Calculated properties

tetragonal zircon BiVO$_{4}$ (I4$_{1}$/amd), +3% uniaxial strain along [001] by r2SCAN => lowest q = 0 optical phonon frequency ν$_{opt}$ (minus sign if imaginary) 45.99 cm^-1
Ag$_{7}$Al(100) surface (I4/mmm), 6.1 Å film by EAM (force field) => surface formation energy 0.98 J/m^2
Nd2Ni5B4 (C2/m) by r2SCAN => CIE L* 75, CIE a* 3, b* 2, C*$_{ab}$ 3
interfacial boron impurity on silicon lattice sites, TiSi(111) on Si(001), 0.56×10¹⁴ per cm² by r2SCAN (remark: the reference site may not be converged; an idealized interface; this method failed its lab check) => ΔE$_{seg}$ (bulk Si → interface) -0.94 eV, segregation energy from bulk TiSi -0.64 eV
CdZnIn4O8 (F-43m) by HSE06 => theoretical E$_{g}$^dir 2.769 eV
IrGa$_{2}$Al (Cmcm) by r2SCAN => mean imaginary dielectric constant ε₂ due to interband transitions at wavelengths of 800 to 2500 nm 30
Ta$_{2}$Fe$_{3}$Ru (P6$_{3}$/mmc) by r2SCAN + spin-orbit coupling => magnetic anisotropy energy density -6.39 MJ/m³, magnetocrystalline energy -1.1 meV per magnetic atom
KMgAs (P4/nmm), at 600 K by r2SCAN+rVV10 => lattice component of thermal conductivity (κ$_{l}$) 2.3 W m-1 K-1, isotope-pure lattice thermal conductivity (LTC) 2.3 W m-1 K-1, lattice thermal conductivity at a grain size of 100 nm 1.9 W m-1 K-1, phononic thermal diffusivity 1.5 mm²/s, C$_{V}$ 1.55 MJ/(m³ K), anharmonic phonon line width in % of frequency (heat-capacity-weighted average) 3.1
BeZnSi$_{2}$Sb$_{3}$P (P1) by PET-OMat-S (machine-learned potential) => bulk modulus B 61 GPa
C$_{24}$H$_{28}$N$_{2}$O$_{4}$ (C2/c) by r2SCAN+rVV10 => CBM effective mass 1.75 m₀
WFe$_{7}$Al$_{12}$Si$_{10}$ (R3) by r2SCAN => E$_{form}$ 0.00 eV/atom
BaLaCuS$_{3}$ (P2$_{1}$/m) by HSE06 => theoretical band gap E$_{g}$ 1.77 eV
Ga(SO$_{4}$)F (P$\bar{1}$), at 300 K by r2SCAN => 50% thermal conductivity accumulation frequency 75 cm^-1, 90% thermal conductivity accumulation frequency 217 cm^-1
alpha-Ga$_{2}$O$_{3}$, substitutional chlorine impurity at the oxygen site (Cl$_{\mathrm{O}}$) by HSE06 (remark: further charges may be stable) => donor level (+1/0) above E$_{v}$ 4.60 eV, donor ionization energy (+1/0) 0.02 eV
Ga$_{x}$Ru$_{1-x}$As (x = 0.933) (F$\bar{4}$3m), statistically disordered mixed crystal by HSE06 => theoretical band gap E$_{g}$ 0.85 eV
Al3PAs2 (I-4m2), +1.6% biaxial strain in the (110) plane, other dimensions held by GFN1-xTB (tight binding) => lowest q = 0 optical phonon frequency ν$_{opt}$ (minus sign if imaginary) 66.27 cm^-1
MgSi$_{2}$P$_{2}$Cl$_{2}$ (R$\bar{3}$m) by r2SCAN+rVV10 => κ$_{L}$ along a at 300 K (BTE, r2SCAN) 41.66 W m-1 K-1, b-axis lattice thermal conductivity at 300 K from the Boltzmann transport equation with r2SCAN 41.66 W m-1 K-1, r2SCAN BTE lattice thermal conductivity along c at 300 K 1.17 W m-1 K-1, phonon mean free path at which the normalized cumulative κ$_{L}$ reaches 0.5 (BTE with r2SCAN, T = 300 K) 105.7 nm, κ$_{L}$ (avg., isotopically pure, 300 K, r2SCAN-BTE) 28.91 W m-1 K-1, four-phonon scattering rate of heat-carrying phonons normalized to their total rate at 300 K (Boltzmann equation, r2SCAN functional) 9.0 %
Tl$_{4}$PaU$_{3}$S$_{12}$ (Im$\bar{3}$m) by r2SCAN+rVV10 => V/N 27.8 Å³/atom
Y$_{2}$Ir$_{3}$PdSi$_{4}$ (P$\bar{4}$m2), 193Ir Mössbauer spectroscopy by r2SCAN => mean IS (vs. metallic Ir) 0.92 mm/s
C$_{6}$H$_{8}$N$_{2}$O$_{4}$ (P2$_{1}$/c) by r2SCAN+rVV10 => crystallographic density D$_{x}$ 1.54 g/cm³
Pt2PdNi6 (P42/mnm) by r2SCAN => lowest q = 0 optical phonon frequency ν$_{opt}$ (minus sign if imaginary) 67.45 cm^-1
YbI$_{2}$ (P$\bar{3}$m1) by r2SCAN shifted to the HSE06 gap + spin-orbit coupling => refractive index in the long-wavelength limit 2.01, high-frequency dielectric constant ε$_{∞}$ 4.03, real part of the complex refractive index at 589 nm 2.16, optical birefringence (λ → ∞) 0.161, birefringence at a wavelength of 589 nm 0.303, direct absorption onset at α = 1 μm⁻¹ 2.61 eV
MgZn2Te3 (Cm) by PBEsol => energy relative to the ordered Cc structure 4.871 meV/atom
ordered Ba$_{0.25}$Ca$_{0.75}$S (P4/mmm) by r2SCAN+rVV10 => V/N 25.7 Å³/atom
Pt$_{2}$NiAgCo$_{8}$ (P2/m), +2% uniaxial strain along [010], other dimensions held by HISS => magnetic moment 1.46 μB/atom
LiRh$_{2}$Si$_{2}$ (P4/mbm) by r2SCAN => resistivity temperature coefficient α at 300 K 0.36 % per K, 77 K resistivity 4.6 micro-ohm cm, 300 K resistivity of a 8 nm line along the most conductive of the three axes 49 micro-ohm cm, current-weighted carrier mean free path ℓ (300 K) 8.4 nm, Drude momentum relaxation time at 300 K 10 fs, electronic part of the thermal conductivity at 300 K derived from the electrical resistivity via the W–F law 29 W m-1 K-1
TbRe$_{2}$SiC (Cmcm) by r2SCAN => electronic density of states at the Fermi level N(E$_{F}$) 0.43 per eV per atom
BaCuScTe3 (Cmcm) by r2SCAN => hole polaron coupling constant α 0.79, electron polaron coupling constant α 1.0
BaRh5As2 (Immm) by r2SCAN => Ba 5d contribution to N(E$_{F}$) in states per eV per Ba atom 0.16, Rh 4d contribution to N(E$_{F}$) in states per eV per Rh atom 0.53, As 4s contribution to N(E$_{F}$) in states per eV per As atom 0.029, As 4p contribution to N(E$_{F}$) in states per eV per As atom 0.21
LaRhO$_{3}$ (Pnma), lanthanum-on-rhodium antisite defect (La$_{\mathrm{Rh}}$) by r2SCAN with HSE06 band edges => donor level (+1/0) above E$_{v}$ 0.29 eV, donor ionization energy (+1/0) 1.84 eV
CoRh$_{2}$Te$_{6}$ (C2/m) by r2SCAN+rVV10 => electronic density of states at the Fermi level N(E$_{F}$) 0.52 per eV per atom
SrBi$_{2}$ZrO$_{6}$ (R$\bar{3}$) by MACE-MPA-0 (machine-learned potential) => lowest q = 0 optical phonon frequency ν$_{opt}$ (minus sign if imaginary) 68.20 cm^-1